## YCaTlCl6 (P-31c)
r2SCAN+rVV10 results
distance to the next valence band: 0.35 eV

## C16H14NPS2 (Pc)
r2SCAN+rVV10 results
distance to the next valence band: 0.00 eV

## Ag2TeSe2S (Cc)
r2SCAN+rVV10 results
distance to the next valence band: 0.00 eV

## AlGa4CuTe8 (P-42m)
r2SCAN+rVV10 results
distance to the next valence band: 0.00 eV